Computed values

EuO$_{7}$ScSi$_{2}$ (C2); r²SCAN; m*$_{DOS}$ (electrons): 10 m₀; conduction band effective density of states N$_{c}$ at room temperature: 8.1e+20 cm⁻³; energy separation to the next conduction band of the same spin: 4.27 eV; absolute energy difference between the majority- and minority-spin conduction band edges: 3.85 eV; effective mass of holes: 5.3 m₀; valence-band density-of-states effective mass: 5.3 m₀
CsNiSe$_{3}$Th (P-1); r2SCAN+rVV10; m*$_{DOS}$ (electrons): 7.8 m₀; conduction band effective density of states N$_{c}$ at room temperature: 5.5e+20 cm⁻³; energy separation to the next conduction band of the same spin: 0.07 eV; effective mass of holes: 8.1 m₀; valence-band density-of-states effective mass: 8.9 m₀; effective density of states for holes at room temperature: 6.7e+20 cm⁻³
Cd1 Rb1 Se3 Sm1 (Cmcm, No. 63); r2SCAN+rVV10; m*$_{DOS}$ (electrons): 0.33 m₀; conduction band effective density of states N$_{c}$ at room temperature: 4.7e+18 cm⁻³; CB1–CB2 separation: 0.26 eV; effective mass of holes: 0.98 m₀; valence-band density-of-states effective mass: 1.4 m₀; effective density of states for holes at room temperature: 4e+19 cm⁻³
F$_{6}$Li$_{2}$W (P4$_{2}$/mnm); r2SCAN+U; m*$_{DOS}$ (electrons): 14 m₀; conduction band effective density of states N$_{c}$ at room temperature: 1.4e+21 cm⁻³; energy separation to the next conduction band of the same spin: 0.00 eV; absolute energy difference between the majority- and minority-spin conduction band edges: 0.98 eV; effective mass of holes: 6.4 m₀; valence-band density-of-states effective mass: 3.5 m₀